{"formula": "(110) GaHo3O6 surface", "sg": "Cmc2_1", "case": "terminated by O over Ho", "xc": "DFT-r2SCAN", "surface formation energy [J/m^2]": 1.2}
{"formula": "(01-11) Ni25Si9 surface", "sg": "P-3", "case": "spin polarization neglected", "xc": "DFT-r2SCAN", "surface formation energy [J/m^2]": 2.3}
{"formula": "(101) Sn4Ag surface", "sg": "P4/nbm", "case": "6.6-Å-thick slab", "xc": "PET-MAD-S 1.6 (machine-learned potential)", "surface formation energy [J/m^2]": 0.4}
{"formula": "Mg2ZnO3", "sg": "Ama2", "case": "(010) surface, 4.0 Å film", "xc": "DFT-PBEsol", "surface formation energy [J/m^2]": 0.9}
{"formula": "(010) argyrodite Cu8SiS6 surface", "xc": "DFT-r2SCAN", "surface formation energy [J/m^2]": 0.3}
{"formula": "raspite (lead(II) tungstate)", "sg": "P2_1/c", "case": "(10-1) face", "xc": "DFT-r2SCAN", "surface formation energy [J/m^2]": 0.5}
{"formula": "(105) Pt3Co2 surface", "sg": "I4/mmm", "xc": "DFT-r2SCAN", "surface formation energy [J/m^2]": 1.8}
{"formula": "CrNi5", "sg": "P4/mmm", "case": "(110) surface, 8.6 Å film", "xc": "SevenNet-l3i5 (machine-learned potential)", "surface formation energy [J/m^2]": 2.3}
{"formula": "(210) Mn3Ta5 surface", "sg": "P-4m2", "xc": "DFT-r2SCAN", "surface formation energy [J/m^2]": 2.5}
{"formula": "(011) TcZr2 surface", "sg": "Cmcm", "xc": "DFT-r2SCAN", "surface formation energy [J/m^2]": 2.0}
{"formula": "(210) PdBiTe surface", "sg": "P2_13", "xc": "DFT-r2SCAN", "surface formation energy [J/m^2]": 0.6}
{"formula": "(100) PtK2RbO4 surface", "sg": "I-4m2", "case": "9.5-Å-thick slab", "xc": "WC", "remark": "doubtful: it includes the strain energy of another functional's geometry", "surface formation energy [J/m^2]": 0.6}
{"formula": "(011) orthorhombic barium difluoride surface", "sg": "Pnma", "xc": "DFT-r2SCAN", "surface formation energy [J/m^2]": 0.5, "experiment": "BaF2 (phase not stated): surface energy = 0.28 J/m² (78 K)"}
{"formula": "(100) Sn4Ni3 surface", "sg": "C2/m", "case": "terminated by a half-occupied layer of Ni over Sn", "xc": "DFT-r2SCAN", "surface formation energy [J/m^2]": 1.1}
{"formula": "(11-20) ZnMg2BN3 surface", "sg": "P6_3/mmc", "xc": "DFT-r2SCAN", "surface formation energy [J/m^2]": 1.2}
{"formula": "MgCdZn2Te4", "sg": "P3m1", "case": "(11-20) surface, 11.0 Å film", "xc": "DFT-r2SCAN", "surface formation energy [J/m^2]": 0.3}